Formula & Symmetry & System & Theory & Remark & ΔE$_{f}$ [eV atom⁻¹] & lab value \\
\hline
CaPdSiN & P4/nmm & - & DFT-r2SCAN & - & -1.1 & - \\
CrPaSb$_{2}$O$_{8}$ & Cmmm, orthorhombic & - & r²SCAN+U & - & -2.3 & - \\
HfSi2GeO8 & Cmm2 & - & DFT (LDA) & doubtful: it includes the strain energy of another functional's geometry & -2.9 & - \\
Pt$_{2}$GaSi & P2$_{1}$/m, monoclinic & - & PET-MAD-S 1.6 (machine-learned potential) & - & -0.8 & - \\
CaMgZn$_{2}$O$_{2}$S$_{2}$ & P3m1, trigonal & superlattice period 1 + 1 & DFT-PBEsol & - & -1.7 & - \\
ScTiCu$_{4}$GeAl & P4/mmm, tetragonal & - & rMS-RPBEl & - & -0.3 & - \\
ordered Mn$_{2}$FeSn$_{0.5}$Si$_{0.5}$ & P$\bar{4}$m2, tetragonal & - & DFT-r2SCAN & - & -0.1 & - \\
Au$_{4}$S & P$\bar{1}$, triclinic & - & r²SCAN+rVV10 & - & 0.0 & - \\
ScAl$_{5}$N$_{6}$ & P31m, trigonal & - & DFT-HSE06 & - & -1.5 & - \\
CaRhNi & Imma, orthorhombic & - & AM05 & doubtful: it includes the strain energy of another functional's geometry & -0.3 & - \\
Rb2HOCl & P21/m & - & DFT-PBEsol & - & -1.6 & - \\
Ti$_{2}$GaC & R$\bar{3}$m, rhombohedral & - & DFT-PBEsol & - & -0.8 & - \\
Mn3Au4O8 & P2/m & - & r²SCAN+U & - & -1.1 & - \\
IrBr$_{2}$F$_{2}$ & Cmmm, orthorhombic & - & r²SCAN+rVV10 & - & -1.0 & - \\
PuCdBiSb & Pmmm, orthorhombic & - & r²SCAN+rVV10 & - & -0.5 & - \\
V$_{3}$SnC$_{2}$ & P6$_{3}$/mmc, hexagonal & - & r²SCAN+rVV10 & - & -0.5 & - \\
rock-salt ZrC & Fm-3m & - & PET-MAD-S 1.6 (machine-learned potential) & - & -1.1 & formation enthalpy = -44.1 kcal/mol (298 K) \\
BeAl$_{2}$Ge$_{2}$As$_{4}$ & C2, monoclinic & - & r²SCAN+rVV10 & - & -0.4 & - \\
Mg7CdO8 & R-3m & - & DFT-PBEsol & - & -2.6 & - \\
La$_{2}$PtZn$_{7}$ & P$\bar{4}$m2, tetragonal & - & DFT-r2SCAN & - & -0.5 & - \\
CaPb2SnTe3S & Pm & - & DFT-r2SCAN & - & -0.8 & - \\
InB3P4 & P-4m2 & - & DFT-HSE06 & doubtful: it includes the strain energy of another functional's geometry & -0.2 & - \\
MgHg$_{2}$Be$_{2}$S$_{5}$ & Imm2, orthorhombic & - & DFT-r2SCAN & - & -0.8 & - \\
MnZn & P4/mmm, tetragonal & non-spin-polarized & DFT-r2SCAN & - & 0.5 & - \\
HgCdGeO$_{4}$ & Cmcm, orthorhombic & - & DFT-r2SCAN & - & -1.3 & - \\
Mn$_{2}$ScZrS$_{6}$ & R3, rhombohedral & - & DFT-r2SCAN & - & -1.5 & - \\
Ca$_{3}$Au$_{4}$Zn$_{4}$ & Immm, orthorhombic & - & DFT-r2SCAN & - & -0.6 & - \\
PbDyCuSe$_{3}$ & Pnma, orthorhombic & - & DFT-r2SCAN & - & -1.2 & - \\
Mn$_{2}$Au$_{2}$O$_{5}$ & C2, monoclinic & - & r²SCAN+U & - & -1.2 & - \\
cubic double perovskite Ba$_{2}$BiTaO$_{6}$ & - & - & DFT-r2SCAN & - & -2.8 & - \\
Sr$_{8}$MgGa$_{2}$ & C2/m, monoclinic & - & DFT-r2SCAN & - & -0.1 & - \\
TiMoC$_{2}$ & I4$_{1}$/amd, tetragonal & - & DFT-r2SCAN & - & -0.5 & - \\